Calculated properties

formula, symmetry, theory, result
Ir₂PtZr, No. 123, r²SCAN, modulus of rigidity (G) 164 GPa; elastic modulus 411 GPa
As₄IKO₆, No. 191, r2SCAN+rVV10, modulus of rigidity (G) 21.1 GPa; elastic modulus 54.6 GPa; Poisson's coefficient ν 0.30; calculated density 4.29 g cm⁻³; K 30.4 GPa; universal anisotropy factor AU 10
Sm₂(SeO₃)₃ (samarium selenite), No. 2, r²SCAN, modulus of rigidity (G) 26.2 GPa; elastic modulus 65.2 GPa; Poisson's coefficient ν 0.24; calculated density 5.34 g cm⁻³; K 37.6 GPa; universal anisotropy factor AU 2.1
RhSe₆Ta₂, No. 12, r2SCAN+rVV10, modulus of rigidity (G) 21.1 GPa; elastic modulus 53.6 GPa; Poisson's coefficient ν 0.27; calculated density 7.76 g cm⁻³; K 33.5 GPa; universal anisotropy factor AU 5.2